Calculated properties

At the DFT-r2SCAN level, intermetallic Pd6ZnIn (P4/mmm, #123) shows an elastic modulus c11 of 224 GPa, an elastic modulus c12 of 112 GPa, an elastic modulus c13 of 161 GPa, an elastic modulus c33 of 176 GPa, an elastic modulus c44 of 61.6 GPa and an elastic modulus c66 of 10.1 GPa.
According to r2SCAN0, IrPTe (Pca21, #29) (cell parameters taken from IrAsTe) has a computed E_gap of 2.23 eV.
At the DFT-HSE06 level, Zr_{i} migration in SiC (4H, charge state +4) (remark: this method missed its lab check) shows an activation energy for migration in the (0 0 1) plane of 1.85 eV.
According to r2SCAN+rVV10, Ta(110) on CaTiO3(100) (orthorhombic perovskite structure) has an equilibrium interfacial distance d_0 of 1.30 angstrom.
According to DFT-r2SCAN, intermetallic NiPd2AuAl4 (R-3m, #166) has a partial DOS of Ni 3d states at E_F per eV and Ni atom of 0.40, a partial DOS of Pd 4d states at E_F per eV and Pd atom of 0.16, a partial DOS of Au 5d states at E_F per eV and Au atom of 0.065 and a partial DOS of Al 3p states at E_F per eV and Al atom of 0.24.
According to r2SCAN+rVV10, W5Si3(110) with a LuMg(100) overlayer has a work of separation per unit area of 3.36 J/m^2, a minimum interfacial distance of 2.62 angstrom and a contact potential across the interface of -1.48 eV.
At the DFT-r2SCAN level, intermetallic Au5Bi4 (I4/mmm, #139) shows an average partial charge on gold by Bader partitioning of -0.39 e and an average partial charge on bismuth by Bader partitioning of 0.49 e.
According to vdW-DF2, spinel Ni2GeO4 (-1.5% uniaxial strain parallel to [110]) has a magnetic moment per atom of 0.57 μB per atom.